crystal & symmetry & method & total magnetic moment per formula unit [μB] \\
\hline
monoclinic SrThNb$_{2}$O$_{8}$ & C2, #5 & r²SCAN & 0.00 \\